First-principles data

| formula | symmetry | case | theory | adsorption energy of whole H2 by a learned potential, which relaxed the structures [eV] |
|---|---|---|---|---|
| NdIr$_2$Al$_2$ intermetallic | P4/nmm, no. 129 | (001)-oriented surface | PET-MAD | -0.10 |